First-principles data

InTi2Mo in P4/mmm / PBEsol+DMFT / Sommerfeld coefficient 7.760 mJ/(mol K²)
CuAu14In in Amm2 / r²SCAN / energy above the ground-state hull 17 meV atom⁻¹ / cohesive energy 3.42 eV atom⁻¹ / Fermi-level density of states 0.31 per eV per atom / γ_bare 11.5 mJ/(mol K²) / calculated density 17.49 g/cc / formation energy with SOC -0.028 eV atom⁻¹
magnesium tungstate (MgWO4) in C2/c / r2SCAN+rVV10 / entropy of lattice vibrations at 50 K 7.2 J/(mol K) / entropy of lattice vibrations at 100 K 26.4 J/(mol K) / entropy of lattice vibrations at 200 K 69.6 J/(mol K) / entropy of lattice vibrations at 298 K 107.4 J/(mol K) / entropy of lattice vibrations at 600 K 193.8 J/(mol K) / entropy of lattice vibrations at 1000 K 265.2 J/(mol K) [experimental value: MgWO4 (monoclinic, P2/c): standard entropy = 101.2 J/(mol K) (298 K)]
Y2Ir2Sn in C2/c / r2SCAN+rVV10, harmonic, at constant volume / C_V(298 K) from r2SCAN harmonic phonons 121.0 J/(mol K)
NbAg4 in I4/m / PBEsol+DMFT / Sommerfeld coefficient 20.180 mJ/(mol K²)
ZrNbSn in I4/mmm, +1% biaxial strain in the (110) plane / PBEsol+DMFT / Sommerfeld coefficient 4.416 mJ/(mol K²)
Rb6SiF12 in R-3 / r²SCAN / energy above the ground-state hull 89 meV atom⁻¹ / cohesive energy 3.82 eV atom⁻¹ / Fermi-level density of states 0.67 per eV per atom / γ_bare 30.0 mJ/(mol K²) / calculated density 3.25 g/cc
Hf2Re3Fe in R-3m, on the lattice of Hf2Mn3Fe / PBEsol+DMFT / Sommerfeld coefficient 19.488 mJ/(mol K²)
Sr2Pd4Zn3In in P-4m2 / r²SCAN / energy above the ground-state hull 44 meV atom⁻¹ / cohesive energy 3.29 eV atom⁻¹ / Fermi-level density of states 0.38 per eV per atom / γ_bare 8.9 mJ/(mol K²) / calculated density 7.41 g/cc
ZrTi2Ge in Cmcm / r²SCAN / energy above the ground-state hull 4 meV atom⁻¹ / cohesive energy 5.35 eV atom⁻¹ / Fermi-level density of states 0.69 per eV per atom / γ_bare 6.48 mJ/(mol K²) / calculated density 5.97 g/cc
LuNi5 in P6/mmm / r2SCAN+DMFT at 600 K with a fixed double counting / minimum of the magnetic-ion character at the VBM and at the CBM (DMFT, 0 if gapless or if the gap is set by a wide band) 0.00 % / electronic heat capacity coefficient by DMFT 30.12 mJ/(mol K²)
PtAl with Zn substituted for 1 of the 12 Pt atoms and Pb for 1 of the 12 Al atoms / r²SCAN (remark: it fails the test of stability) / volume change on formation from the elements -5.97 % / enthalpy of formation from the elements -0.904 eV/atom / E(compound) − E(competing phases) 0.12 eV/atom
Sr5In4Sn in P4/mmm / r²SCAN / energy above the ground-state hull 75 meV atom⁻¹ / cohesive energy 2.75 eV atom⁻¹ / Fermi-level density of states 0.51 per eV per atom / γ_bare 11.9 mJ/(mol K²) / calculated density 5.06 g/cc / formation energy with SOC -0.568 eV atom⁻¹
Cs2TcP2 in Ibam / r2SCAN+rVV10 / energy above the ground-state hull 0.0 meV atom⁻¹ / cohesive energy 3.63 eV atom⁻¹ / Fermi-level density of states 0.59 per eV per atom / γ_bare 6.95 mJ/(mol K²) / calculated density 4.37 g/cc
Zr3NbTi2Ge4 in Amm2, +0.8% biaxial strain in the (100) plane / PBEsol+DMFT / Sommerfeld coefficient 22.48 mJ/(mol K²)
Nb3In in P4/mmm / PBEsol+DMFT / Sommerfeld coefficient 6.440 mJ/(mol K²)